Calculated properties

TiAu4 (space group I4/m) by PBEsol+DMFT → Sommerfeld coefficient γ 8.650 mJ/(mol K²)
Mo<sub>2</sub>Pt<sub>4</sub>Ni<sub>3</sub> (space group No. 12) by PBEsol+DMFT → Sommerfeld coefficient γ 16.650 mJ/(mol K²)
V<sub>2</sub>Ir<sub>3</sub>Zn (space group No. 123), at p = 3 GPa by PBEsol+DMFT → Sommerfeld coefficient γ 16.110 mJ/(mol K²)
Sr6Zn5 (space group Immm) by DFT-r2SCAN → E above hull 52 meV per atom, cohesive energy E<sub>c</sub> 1.78 eV per atom, Fermi-level density of states 0.65 per eV per atom, bare Sommerfeld coefficient 16.8 mJ/(mol K²), D<sub>calc</sub> 4.02 g/cm3